First-principles data

Al2Si2O7 [C2/c] | DFT-r2SCAN | static relative permittivity 6.3
Pd7GeSi6 [P4/mmm], on the lattice of Co7GeSi6 | DFT-r2SCAN | density of states N(E) averaged over approximately E_F ± 0.4 eV 0.213 states/eV per atom
KTl₃Bi₂O₈B₂ [P1] | DFT-r2SCAN | formation energy per atom -1.60 eV atom⁻¹
Al₈NP₇ [P4̄m2] | r2SCAN+D4 | m_h* (harmonic average over directions) 0.497 m_0
CuCaP [P6₃/mmc], lithium on the calcium site (LiCa), in the growth limit that most favours this defect | r2SCAN with HSE06 band edges | E_f(q = 0, E_F = E_VBM) -0.06 eV | E_f(q = -1, E_F = E_VBM) -0.05 eV
AlPS4 [P-1] | r2SCAN+rVV10 | E_above_hull 53 meV/atom | atomization energy per atom 3.90 eV atom⁻¹ | crystallographic density D_x 2.35 g/cm^3
MnPd4Ag [P4/mmm] | DFT-r2SCAN | largest atom-resolved magnetic moment 4.19 Bohr magnetons | μ_0M 0.00 T | modulus of the electron spin polarization P(E_F) 0.00 % | energy of the lowest non-ferromagnetic order relative to the ferromagnetic state -17 meV per magnetic atom
TaV2O4F2 [P42/mnm] | DFT-HSE06 | calculated band gap 0.38 eV
Rh₄BaSb₂O₁₂ [I4/m] | DFT-r2SCAN | mean Bader basin volume V_Bader of Ba 26.4 Å³ | mean Bader basin volume V_Bader of Rh 11.7 Å³ | mean Bader basin volume V_Bader of Sb 9.5 Å³ | mean Bader basin volume V_Bader of O 12.2 Å³
Al₃Ga₂₈BiO₄₈ [P1] | r2SCANh | atomic volume 10.5 Å^3/atom
Ba₅As₂O₂ [Ima2] | r2SCAN+SOC | Seebeck tensor component S_aa at 900 K without doping -470 μV/K | undoped b-axis Seebeck coefficient at 900 K -563 μV/K | thermopower S (undoped, c direction, 900 K) -445 μV/K
InCs₆As₃ [P2₁/m] | r2SCAN+rVV10 | m*_h,∥c 1.9 m_0 | hole eff. mass (b direction) 5.4 m_0 | hole effective mass perpendicular to the bc plane 7.8 m_0